Q: What does MACE-MPA-0+D3(BJ) (machine-learned potential) give for YScN2 (C2) (-2% biaxial strain in the (010) plane)?
A: The volume per atom is 13 Å³ per atom.